Simulation summary

- O6 Pb2 Te1 Zn1 [C2/m]: DFT-r2SCAN electrons per atom (filled shells, Te 5s) 0.7, band centre from the valence band top (filled shells, Te 5s) -9.78 eV, electrons per atom (filled shells, Te 5p) 1.2, band centre from the valence band top (filled shells, Te 5p) -5.72 eV, electrons per atom (filled shells, O 2p) 5.1, band centre from the valence band top (filled shells, O 2p) -2.53 eV
- monolayer WSe2 on a Ni (100) electrode: r²SCAN+rVV10 unrelaxed work of separation 1.23 J/m², spacing 2.23 Å, work function of the contact 5.08 eV, change of vacuum level on adding the sheet -0.787 eV
- Sc2IrGa3 [Fmmm]: DFT-r2SCAN states at the Fermi level per eV per atom of its element (Sc 3d) 0.55, states at the Fermi level per eV per atom of its element (Ir 5d) 0.41, states at the Fermi level per eV per atom of its element (Ga 4s) 0.010, states at the Fermi level per eV per atom of its element (Ga 4p) 0.26
- monoclinic double perovskite Sr2MnTeO6: r²SCAN + SOC magnetic anisotropy constant 0.0005 MJ/m³, magnetic anisotropy energy 0.0004 meV per magnetic atom
- L12-ordered Fe3Pt: r²SCAN+D4 energy of formation -0.15 eV/atom
- wurtz-kesterite Li2ZnGeSe4, at 300 K: DFT-r2SCAN frequency below which heat is carried (50%) 33 cm-1, frequency below which heat is carried (90%) 69 cm-1
- Hf2 Rh3 Ti1 [Immm]: DFT-r2SCAN electrons per atom (filled shells, Hf 5d) 2.9, band centre from the Fermi level (filled shells, Hf 5d) -2.64 eV, electrons per atom (filled shells, Ti 3d) 2.7, band centre from the Fermi level (filled shells, Ti 3d) -2.70 eV, electrons per atom (filled shells, Rh 4d) 8.3, band centre from the Fermi level (filled shells, Rh 4d) -3.18 eV
- Ti2AgPdGa2 [P-6m2], at 12 GPa: DFT-PBEsol (remark: without LO-TO splitting) top optical phonon 315 cm-1